Mn5Rh6Sb in Immm, orthorhombic | r²SCAN | density of states at the Fermi energy including spin-orbit interaction: 0.49 per eV per atom
NaLi2NpCl6 in R3, rhombohedral | r²SCAN | magnetisation μ0M: 0.20 T
MnNi4Zn3 in R-3m | r2SCAN with spin–orbit coupling | magneto-crystalline anisotropy energy density K_MCA: -0.22 MJ/m³ | E_MAE: -0.043 meV per magnetic atom | spin part of the magnetisation: 0.68 T
Ti1.5Fe0.5O3 in R-3c, rhombohedral, randomly substituted solid solution | r2SCAN+U | alloy mixing energy E_mix: -69.2 meV/atom | Ω (regular solution model): -0.922 eV per shared site | mass density: 4.59 g/cm3 | excess volume relative to Vegard's law: 0.3 %
Li6IrO6 in R-3, rhombohedral | r²SCAN | density-of-states mass of conduction electrons: 10 mₑ | Nc at 300 K: 8.2e+20 cm⁻³ | spacing of the two lowest conduction bands in the spin channel of the CBM: 0.02 eV | hole eff. mass: 4.2 mₑ | density of states effective mass of holes: 8.9 mₑ | Nv at 300 K: 6.6e+20 cm⁻³
BaNiF6, (11-20) surface slab, about 11 Å thick, with Cl for the outermost F | r²SCAN | net spin moment: 0.1 μ_B/atom
K2PaNpTe4 in P2/m, monoclinic | r2SCAN+rVV10 | shortest Pa–Te bond length: 3.14 angstrom | shortest Np–Te bond length: 3.17 angstrom | shortest K–Te bond length: 3.47 angstrom
orthorhombic perovskite LaGaO3, holes | HSE06 with spin–orbit coupling | thermoelectric power (TEP) at 900 K with doping of 1e+18 per cubic centimetre: 878 uV/K | thermoelectric power (TEP) at 900 K with doping of 1e+19 per cubic centimetre: 680 uV/K | thermoelectric power (TEP) at 900 K with doping of 1e+20 per cubic centimetre: 482 uV/K | thermoelectric power (TEP) at 900 K with doping of 1e+21 per cubic centimetre: 284 uV/K
V6AuAs in Pm-3, cubic | r²SCAN | net spin moment: 0.0 μ_B/atom
lawsonite (CaAl2Si2O7(OH)2·H2O) in Cmcm, orthorhombic | r2SCAN shifted to the HSE06 gap | static index of refraction (electronic only): 1.64 | high-frequency relative permittivity: 2.69 | refractive index at 589 nm: 1.65 | birefringence in the long-wavelength limit: 0.017 | birefringence Δn at 589 nm: 0.017 | Abbe number: 83; vs observed: size of the birefringence = 0.02 (lawsonite, single crystal, average value for the natural mineral)
BiRhS in P213 | r²SCAN | effective mass of electrons: 0.86 mₑ
FrZnCmTe3 in Cmcm, orthorhombic | r2SCAN+rVV10 | DOS-weighted average of E − E_VBM over occupied Te 5s states: -10.46 eV | n(Te 5p) per atom summed over filled states: 4.8 | DOS-weighted average of E − E_VBM over occupied Te 5p states: -1.78 eV
Sr2Al2GeO7 in P21 | r²SCAN | pressure derivative of the band gap: 37.7 meV/GPa | calculated band gap volume deformation potential: -3.74 eV | calculated hydrostatic deformation potential of the lowest direct gap (dE/d ln V): -3.40 eV | modulus of hydrostatic compression: 99.1 GPa
BaCoBi2 in Cmcm, orthorhombic, spins alternating (100) planes | r²SCAN (remark: doubtful: the run may have ended in a false, metastable or unconverged electronic or spin state) | mass density: 8.655 g/cm3 | avg. NN distance rNN: 2.880 angstrom
Ce4US5 in I4/m, tetragonal | r²SCAN | shortest U–S bond length: 2.85 angstrom | shortest Ce–S bond length: 2.87 angstrom
ScRhCuSn in F-43m, cubic | r²SCAN | Sc 3d PDOS at EF (states/eV/Sc atom): 0.65 | Rh 4d PDOS at EF (states/eV/Rh atom): 0.47 | Cu 3d PDOS at EF (states/eV/Cu atom): 0.15 | Sn 5s PDOS at EF (states/eV/Sn atom): 0.033 | Sn 5p PDOS at EF (states/eV/Sn atom): 0.43
PdSe in P42/mbc, tetragonal | LDA | E_form: -0.3 eV/atom
Sr3AlSb3 in Cmce, orthorhombic | r2SCAN with spin–orbit coupling (remark: The undoped crystal's own electrons and holes change the coefficient by 10 μV/K or more up to 10¹⁹ per cm³ at 900 K, and the second set's often at heavier doping and lower temperature too. Those values hang on the gap, and on giving electrons and holes the same relaxation time. r2SCAN usually makes a gap too narrow. HSE06 gives these bands a gap of 0.83 eV) | thermopower of the undoped material at 300 K assuming DOS-proportional scattering: -480 uV/K | thermopower of the undoped material at 600 K assuming DOS-proportional scattering: -267 uV/K | thermopower of the undoped material at 900 K assuming DOS-proportional scattering: -165 uV/K
LaGa2Sn2 in Cmcm, orthorhombic | r²SCAN | La 5d PDOS at EF (states/eV/La atom): 0.46 | La 4f PDOS at EF (states/eV/La atom): 0.14 | Ga 4s PDOS at EF (states/eV/Ga atom): 0.097 | Ga 4p PDOS at EF (states/eV/Ga atom): 0.24 | Sn 5s PDOS at EF (states/eV/Sn atom): 0.054 | Sn 5p PDOS at EF (states/eV/Sn atom): 0.38
Zn3In2Se6 in R3, Dy on In's site, site 3a at 0 0 0.16, in the growth that favours it most | r2SCAN+rVV10 with HSE06 band edges | defect formation energy with EF halfway between the VBM and CBM: 1.17 eV
Ra2GdCu2CoO7 in Pmmm, orthorhombic | r2SCAN+U | effective mass of electrons: 0.76 mₑ
Na3B3O4(OH)4 in Cc, monoclinic | r²SCAN | shortest H–O bond length: 0.98 angstrom | shortest B–O bond length: 1.34 angstrom | shortest Na–O bond length: 2.28 angstrom
K8Bi2Se in Immm, orthorhombic | r²SCAN | r2SCAN gap without SOC: 0.60 eV
C8H10O5 in P21, monoclinic | r2SCAN+rVV10 | ratio of bulk to shear moduli (K/G): 2.01 | vl: 4.10 km s⁻¹ | shear wave velocity: 2.24 km s⁻¹ | Debye sound velocity vD: 2.50 km s⁻¹ | θ_Debye: 368 K | κL,min: 1.2 W/(m K)
Ba4TiRuO8 in Cmmm, orthorhombic, -0.5% uniaxial strain along [010] | LDA | electronic density of states near the Fermi level (within about 0.4 eV): 0.268 states/eV per atom | spin polarization near the Fermi level: -83.41 % | maximum site-projected spin moment: 1.253 Bohr magnetons
LaNiCuAl (10-11) surface in R3m, rhombohedral, terminated by half a plane of Al, with Ni beneath and, on the other side, terminated by half a plane of Al, with Cu beneath | r²SCAN | average surface energy: 1.46 J/m² | directionally averaged mean tensile surface stress f: 1.1 N/m
Cs4BeP2 in R-3m, rhombohedral | BEEF-vdW | lowest ω_opt(Γ) (< 0 if imaginary): 37.58 cm^-1
C20H10BF2N3S4 in P-1, triclinic, O_F center, site 2i at 0.4 0.78 0.13, in equilibrium with the phases into which the crystal would decompose | r2SCAN+rVV10 with HSE06 band edges | ΔEf(q = 0) with the Fermi energy at the VBM: 2.54 eV | ΔEf(q = -1) with the Fermi energy at the VBM: 3.12 eV
Te3SeO8 in P-1, triclinic | r2SCAN+rVV10 | pressure derivative of the band gap: 35.8 meV/GPa | calculated band gap volume deformation potential: -1.54 eV | calculated hydrostatic deformation potential of the lowest direct gap (dE/d ln V): -1.52 eV | modulus of hydrostatic compression: 43.0 GPa
BiSc(BO3)2 in R-3, rhombohedral, V_B center, in the growth that favours it most | r2SCAN with HSE06 band edges (remark: further charges may be stable) | ΔEf(q = +2) with the Fermi energy at the VBM: 1.70 eV | ΔEf(q = +1) with the Fermi energy at the VBM: 2.57 eV | ΔEf(q = 0) with the Fermi energy at the VBM: 4.29 eV | ΔEf(q = -1) with the Fermi energy at the VBM: 5.76 eV | ΔEf(q = -2) with the Fermi energy at the VBM: 7.29 eV | ΔEf(q = -3) with the Fermi energy at the VBM: 8.77 eV
Ti5FeCo4 in P4/mmm, tetragonal | r2SCAN with spin–orbit coupling | spin part of the magnetisation: 0.32 T
CrSb(0001) [P63/mmc] on a CaTiSiO5(100) [P21/c] substrate | r2SCAN+rVV10 (remark: this method failed a lab check: work of separation) | work of separation: 1.39 J/m²